DFT results

DFT-r2SCAN run on Ag2Tl3MnF9 (Pmc21) (remark: another spin order may be lower) finished: net magnetic moment = 3.0 μB per formula unit
r2SCAN+rVV10 run on Bi2ZrO5 (P21/c) finished: net magnetic moment = 0.00 μB per formula unit
DFT-r2SCAN run on cadmium chromate (CdCrO4) (I4_1/amd) finished: net magnetic moment = 0.00 μB per formula unit
DFT-PBE run on La2NiAlO6 (P4/mmm) (remark: doubtful) finished: net magnetic moment = 0.41 μB per formula unit
DFT-r2SCAN run on Ag5Ti3Sr (Pmma) finished: net magnetic moment = 0.00 μB per formula unit
DFT-r2SCAN run on WMo3O8 (Pm-3m) (remark: doubtful: the cells may be in different spin or electronic states, so their differences needn't come from the stated change; another spin order may be lower) finished: net magnetic moment = 4.00 μB per formula unit
r2SCAN+rVV10 run on Co3Li4OF8 (Cm) (remark: another spin order may be lower) finished: net magnetic moment = 9.00 μB per formula unit
DFT-r2SCAN run on Bi2CuLa (I4/mmm) finished: net magnetic moment = 0.00 μB per formula unit
r2SCAN+rVV10 run on Sn3SbTe2 (Immm) finished: net magnetic moment = 0.00 μB per formula unit
DFT-r2SCAN run on FeCe3N (Pm-3m) (remark: not the ground state) finished: net magnetic moment = 5.25 μB per formula unit
DFT-r2SCAN run on Co5S4 (P-43m) finished: net magnetic moment = 7.00 μB per formula unit
DFT-r2SCAN run on Ni2SrBa (Amm2) finished: net magnetic moment = 0.00 μB per formula unit
DFT-r2SCAN run on Si7C3O2N4 (Cmc2_1) finished: net magnetic moment = 0.00 μB per formula unit
DFT-r2SCAN run on MnCuRbTe2 (I-4m2) (remark: other calculations of this phase find no net moment) finished: net magnetic moment = 5.00 μB per formula unit
r2SCAN+rVV10 run on Np3PaK4S8 (R-3m) finished: net magnetic moment = 14.00 μB per formula unit
DFT-r2SCAN run on Ir11La4 (P-3m1) finished: net magnetic moment = 0.00 μB per formula unit
DFT-r2SCAN run on Mn4WSiB2 (I4/mcm) (remark: the magnetic order is undecided) finished: net magnetic moment = 0.00 μB per formula unit
DFT-PBEsol run on CoCu6 (R-3m) (remark: another spin order may be lower) finished: net magnetic moment = 1.43 μB per formula unit
WC run on Fe2ReYSi2 (Cmmm) (remark: another spin order may be lower) finished: net magnetic moment = 3.37 μB per formula unit
BEEF-vdW run on Au3Ni4 (I4/mmm) (remark: other calculations of this phase find no net moment) finished: net magnetic moment = 1.98 μB per formula unit
DFT-PBE run on CaLi (Pm-3m) finished: net magnetic moment = 0.00 μB per formula unit
DFT-r2SCAN run on PdNiPt2Fe8 (C2/m) (remark: another spin order may be lower) finished: net magnetic moment = 24.89 μB per formula unit
r2SCAN+U+rVV10 run on Nb2FeO7 (C2/c) (remark: the magnetic order is undecided) finished: net magnetic moment = 4.0 μB per formula unit
SCAN+rVV10 run on CrMnB8 (P2/m) finished: net magnetic moment = 0.78 μB per formula unit
DFT-r2SCAN run on Mn2Co (Pnma) finished: net magnetic moment = 0.00 μB per formula unit
AM05 run on Sn2Cr (P6_222) (remark: not the ground state) finished: net magnetic moment = 3.47 μB per formula unit
DFT-r2SCAN run on IrFe2Ge (F-43m) finished: net magnetic moment = 5.58 μB per formula unit
DFT-HSE06 run on ThGeO4 (I41/a) finished: net magnetic moment = 0.00 μB per formula unit
DFT-r2SCAN run on CuZr2Si (P2_1/c) finished: net magnetic moment = 0.00 μB per formula unit
DFT-r2SCAN run on CaCe3P4 (Cmmm) finished: net magnetic moment = 1.98 μB per formula unit
r2SCAN+rVV10 run on SiH2Cl2 (Pbcn) finished: net magnetic moment = 0.00 μB per formula unit
r2SCAN+U run on RuFe3Li4O8 (Pm) finished: net magnetic moment = 0.00 μB per formula unit